First-principles data

compound  space group  functional  result
hexagonal Zn3TiO5 (zinc titanium oxide)  P6_3/mmc  DFT (r2SCAN)  mean atomic volume 12 Å³ per atom
triclinic LAMOX  P1  DFT (r2SCAN)  convex hull distance ΔE_hull 22 meV per atom; E_coh 6.31 eV/atom; mass density 5.44 g/cm^3